Computed values

According to DFT-PBEsol, Sn2TeO5 (P-42_1c, tetragonal) has a volume of the conventional unit cell of 1082 Å³ and a number of formula units Z of 8.
At the PET-OMAD-S (machine-learned potential) level, Zn4S3Te (R3m) shows a volume of the conventional unit cell (hexagonal axes) of 509.9 Å³ and a number of formula units Z of 3.
According to DFT-r2SCAN, Co2Si (P-62m, hexagonal) has a volume of the conventional unit cell of 99.51 Å³ and a number of atoms in the cell of 9.
According to DFT-PBE, Ga3N2P (P3m1, trigonal) has a volume of the conventional unit cell of 89.40 Å³ and a number of formula units Z of 1.
According to DFT-PBE, Mn5Si3-type Nb5Si3 has a volume of the conventional unit cell (Z = 2) of 261.3 Å³ and a volume per atom of 16.33 Å³.
At the DFT-PBE level, K2HgSiS4 (I-4, tetragonal) shows a volume of the conventional unit cell of 438.4 Å³, a number of atoms in the cell of 16 and a volume per atom of 27.40 Å³.
At the MACE-MPA-0 (machine-learned potential) level, ZnTe (P63mc) shows a volume of the conventional unit cell of 478.0 Å³, a number of atoms in the cell of 16 and a volume per atom of 29.87 Å³.
At the SevenNet-l3i5 (machine-learned potential) level, Sn5GeSi2 (Cm) shows a volume of the conventional unit cell of 478.6 Å³, a number of formula units Z of 2 and a volume per atom of 29.91 Å³.
According to DFT-r2SCAN, NiSi2 (Fm-3m, cubic) has a volume of the conventional unit cell of 156.1 Å³, a number of formula units Z of 4 and a volume per atom of 13.01 Å³.
According to DFT-PBEsol, RbKLi2Se2 (P4mm, tetragonal) has a volume of the conventional unit cell of 149.4 Å³, a number of atoms in the cell of 6 and a volume per atom of 24.90 Å³.
According to r2SCAN+rVV10, Cu3Si (Pmmn, orthorhombic) has a volume of the conventional unit cell of 92.16 Å³ and a number of atoms in the cell of 8.
According to DFT-PBEsol, TiS2 (P4_2/nmc, tetragonal) has a volume of the conventional unit cell of 105.1 Å³, a number of atoms in the cell of 6 and a volume per atom of 17.52 Å³.
At the MACE-MPA-0 (machine-learned potential) level, V3In (P4/mmm, tetragonal) shows a volume of the conventional unit cell of 61.44 Å³ and a number of atoms in the cell of 4.
According to DFT-r2SCAN, Ba2InVO6 (P4/mmm, tetragonal) has a volume of the conventional unit cell (10 atoms) of 136.7 Å³.
At the DFT-r2SCAN level, Lu2ZnC (P6_3/mmc, hexagonal) shows a volume of the conventional unit cell of 153.3 Å³ and a number of formula units Z of 2.
At the r2SCAN+D3(BJ) level, LuTeF (Cmcm, orthorhombic) shows a volume of the conventional unit cell of 276.8 Å³ and a number of formula units Z of 4.